Computed values

## monoclinic La₂OBr₃ (space group C2/m)
r2SCAN+rVV10 shifted to the HSE06 gap results
refractive index at long wavelengths: 2.34
electronic permittivity: 5.49
refractive index at 589 nm: 2.48
birefringence at long wavelengths: 0.119
birefringence at 589 nm: 1.453
onset of direct absorption at 1 per μm: 1.54 eV

## LaBiS3 (space group P21/m)
r2SCAN shifted to the HSE06 gap+SOC results
refractive index at long wavelengths: 3.13
electronic permittivity: 9.80
refractive index at 589 nm: 3.74
birefringence at long wavelengths: 0.124
birefringence at 589 nm: 0.204
onset of direct absorption at 1 per μm: 1.39 eV